Computed values

Compound	Symmetry	Theory	Calculated bandgap energy [eV]
Cs2SiAsP	P-1	DD-r2SCANH with spin-orbit coupling	2.43
LiPSe$_2$	#7	hybrid DFT (HSE06)	1.26